Simulation summary

- Zr4MoPd [P4/mmm, tetragonal]: DFT (r2SCAN) volume of the conventional unit cell 119.2 Å³, number of formula units Z 1
- NbNi5 [Cmmm, orthorhombic]: hybrid DFT (HSE06) unit cell volume 137.6 Å³, number of formula units Z 2
- SnPtS2Se2 [Pm, monoclinic]: optB86b-vdW unit-cell volume 132.3 Å³, number of atoms in the cell 6
- Sc5Fe2Cu [I4/mcm, tetragonal]: DFT (r2SCAN) unit cell volume 621.8 Å³, number of atoms in the cell 32
- LiHg2BSe4 [I-4, tetragonal]: DFT (PBEsol) volume of the unit cell (16 atoms) 360.7 Å³, volume per atom 22.54 Å³
- Zn4SSe2Te [Amm2, orthorhombic]: PET-OMAD-S (machine-learned potential) cell volume V 366.7 Å³, number of formula units Z 2
- Cd3Hg2STe4 [R3m, rhombohedral]: PET-OMat-S (machine-learned potential) cell volume V (hexagonal axes) 1034 Å³, number of formula units Z 3
- CdGeAs2 [P-4m2]: DFT (r2SCAN) unit cell volume 101.5 Å³, number of atoms in the cell 4, volume per atom 25.38 Å³
- L12 Ni3Sn: PET-OMAD-S (machine-learned potential) unit cell volume 49.70 Å³, number of formula units Z 1
- K2Ti7Cr2O19 [C2/m, monoclinic]: PBE+U unit-cell volume 733.8 Å³, number of formula units Z 2
- Eu2PtCuAl4 [Amm2, orthorhombic]: hybrid DFT (HSE06) unit cell volume (16 atoms) 340.8 Å³
- SrNiF4 [Cmc21, orthorhombic]: r2SCAN+U cell volume V 321.8 Å³, number of formula units Z 4
- Zn2Mn3O8 [C2/m, monoclinic]: DFT (r2SCAN) unit-cell volume (Z = 2) 264.2 Å³
- TaNiRh [C2, monoclinic]: DFT (r2SCAN) (remark: doubtful) volume of the unit cell 84.64 Å³, number of atoms in the cell 6
- BaSc2ZrTe6 [P312, trigonal]: r2SCAN+rVV10 unit cell volume 367.9 Å³, number of formula units Z 1
- LiZn2 [P6/mmm, hexagonal]: DFT (PBE) unit cell volume (Z = 1) 45.62 Å³
- Hg2Mg3ZnSSe5 [Cm, monoclinic]: hybrid DFT (HSE06) volume of the unit cell 628.0 Å³, number of atoms in the cell 24
- Cm(CN2)Cl [P21/m, monoclinic]: DFT (r2SCAN) unit-cell volume (10 atoms) 150.2 Å³, volume per atom 15.02 Å³
- Mo3RuIrPt [Amm2]: PET-OMAD-S (machine-learned potential) unit cell volume 351.0 Å³, number of formula units Z 4, volume per atom 14.63 Å³
- C7H5N3O [P21/c, monoclinic]: r2SCAN+rVV10 unit-cell volume (64 atoms) 642.6 Å³, volume per atom 10.04 Å³
- Cs3NbO4 [Imm2, orthorhombic]: DFT (r2SCAN) cell volume V 418.8 Å³, number of formula units Z 2
- NiAs-type CrTe: DFT (PBEsol) volume of the unit cell 84.17 Å³, number of formula units Z 2
- Cs2HgSn [Cmcm, orthorhombic]: DFT (r2SCAN) cell volume 746.6 Å³, number of atoms in the cell 16, volume per atom 46.66 Å³
- La(OH)S [P21/m, monoclinic]: DFT (r2SCAN) unit cell volume 147.9 Å³, number of atoms in the cell 8
- V6OsGe [Pm-3, cubic]: DFT (PBE) cell volume (8 atoms) 109.2 Å³, volume per atom 13.66 Å³
- ZnTe [F-43m]: Stillinger-Weber (force field) unit cell volume (8 atoms) 227.1 Å³, volume per atom 28.39 Å³
- Mg2Sc3AlO8 [R-3m, rhombohedral]: rigid-ion Morse (force field) unit cell volume (hexagonal axes) 479.3 Å³, number of atoms in the cell 42, volume per atom 11.41 Å³
- Cd2MgS3 [Imm2, orthorhombic]: DFT (PBE) conventional cell volume (Z = 2) 298.9 Å³
- Nb2Fe2SnTe [I-42d, tetragonal]: r2SCAN+rVV10 unit-cell volume 413.3 Å³, number of formula units Z 4
- KVO3 [Pbcm]: DFT (PBE) volume of the conventional unit cell 336.2 Å³, number of formula units Z 4
- Ag5Al7 [Amm2, orthorhombic]: MACE-MPA-0 (machine-learned potential) unit cell volume (Z = 2) 401.9 Å³
- Th3P4-type Nd3Se4: r2SCAN+rVV10 cell volume V 703.1 Å³, number of atoms in the cell 28